francium hafnium chloride FrHfCl₁₄ (space group P1) / r2SCAN+rVV10 / plasma energy ħω_p: 0.41 eV / RMS Fermi velocity: 0.66 ×10⁵ m/s / λ × ρ_0: 229 ×10⁻¹⁶ Ω m² / lowest plasma frequency ω_p: 0.21 eV / maximum plasma energy ħω_p: 0.62 eV / electrical resistivity times electron mean free path (ρ·λ) for transport along the best axis: 115 ×10⁻¹⁶ Ω m²